Computed values

tetragonal La3N5V (I4/mcm) by r²SCAN → distance to the convex hull 20 meV atom⁻¹, cohesive energy 5.92 eV/atom, D(E_F) 0.38 per eV per atom, bare Sommerfeld coefficient 8.10 mJ/(mol K²), density 6.60 g/cc
monoclinic SeV2 (C2/m) by r²SCAN → distance to the convex hull 115 meV atom⁻¹, cohesive energy 4.55 eV/atom, D(E_F) 0.50 per eV per atom, bare Sommerfeld coefficient 3.57 mJ/(mol K²), density 6.29 g/cc
monoclinic As4Hf2NiPd3Ti (Pm) by r²SCAN → distance to the convex hull 15 meV atom⁻¹, cohesive energy 4.97 eV/atom, D(E_F) 0.09 per eV per atom, bare Sommerfeld coefficient 2.3 mJ/(mol K²), density 9.64 g/cc, ΔE_f with SOC -0.802 eV/atom
hexagonal Al5Ni2 (P63/mmc) by r²SCAN → distance to the convex hull 32 meV atom⁻¹, cohesive energy 4.33 eV/atom, D(E_F) 0.40 per eV per atom, bare Sommerfeld coefficient 6.58 mJ/(mol K²), density 4.31 g/cc
orthorhombic AlGeSc (Pnma) by r²SCAN → distance to the convex hull 52 meV atom⁻¹, cohesive energy 4.42 eV/atom, D(E_F) 0.33 per eV per atom, bare Sommerfeld coefficient 2.31 mJ/(mol K²), density 4.50 g/cc
FeNi6Zn (P4/mmm) by r²SCAN → distance to the convex hull 2 meV atom⁻¹, cohesive energy 4.39 eV/atom, D(E_F) 0.49 per eV per atom, bare Sommerfeld coefficient 9.28 mJ/(mol K²), density 9.00 g/cc
tetragonal AuPdY (I4mm) by r²SCAN → distance to the convex hull 39 meV atom⁻¹, cohesive energy 4.77 eV/atom, D(E_F) 0.47 per eV per atom, bare Sommerfeld coefficient 3.30 mJ/(mol K²), density 10.85 g/cc, ΔE_f with SOC -0.888 eV/atom
cubic Ge7Ru3 (Im-3m) by r²SCAN → distance to the convex hull 88 meV atom⁻¹, cohesive energy 4.76 eV/atom, D(E_F) 0.42 per eV per atom, bare Sommerfeld coefficient 9.8 mJ/(mol K²), density 8.25 g/cc
hexagonal CaGe3Rh6Si (P-6m2) by r²SCAN → distance to the convex hull 0.0 meV atom⁻¹, cohesive energy 5.44 eV/atom, D(E_F) 0.40 per eV per atom, bare Sommerfeld coefficient 10.3 mJ/(mol K²), density 9.02 g/cc
monoclinic IrMgNa2O4 (P2/m) by r²SCAN → distance to the convex hull 6 meV atom⁻¹, cohesive energy 4.57 eV/atom, D(E_F) 0.29 per eV per atom, bare Sommerfeld coefficient 5.44 mJ/(mol K²), density 6.30 g/cc, ΔE_f with SOC -1.792 eV/atom
Ca2Pt3Ge5 (Cmc21) by r²SCAN → distance to the convex hull 31 meV atom⁻¹, cohesive energy 4.77 eV/atom, D(E_F) 0.28 per eV per atom, bare Sommerfeld coefficient 6.5 mJ/(mol K²), density 9.32 g/cc, ΔE_f with SOC -0.695 eV/atom
Ba3Zn2In2Ge4 (P-3m1) by r²SCAN → distance to the convex hull 32 meV atom⁻¹, cohesive energy 3.20 eV/atom, D(E_F) 0.08 per eV per atom, bare Sommerfeld coefficient 2.0 mJ/(mol K²), density 5.72 g/cc
tetragonal CaIn2La2 (P4/mbm) by r²SCAN → distance to the convex hull 49 meV atom⁻¹, cohesive energy 3.50 eV/atom, D(E_F) 0.74 per eV per atom, bare Sommerfeld coefficient 8.70 mJ/(mol K²), density 5.38 g/cc
orthorhombic Al5Y3 (Pnma) by r²SCAN → distance to the convex hull 48 meV atom⁻¹, cohesive energy 4.30 eV/atom, D(E_F) 0.52 per eV per atom, bare Sommerfeld coefficient 9.76 mJ/(mol K²), density 3.78 g/cc
orthorhombic Au2In2Sc (Pmmn) by r²SCAN → distance to the convex hull 31 meV atom⁻¹, cohesive energy 3.70 eV/atom, D(E_F) 0.27 per eV per atom, bare Sommerfeld coefficient 3.15 mJ/(mol K²), density 10.24 g/cc, ΔE_f with SOC -0.589 eV/atom
tetragonal La2MgRh3Si4 (P-4m2) by r²SCAN → distance to the convex hull 85 meV atom⁻¹, cohesive energy 5.35 eV/atom, D(E_F) 0.58 per eV per atom, bare Sommerfeld coefficient 13.8 mJ/(mol K²), density 6.52 g/cc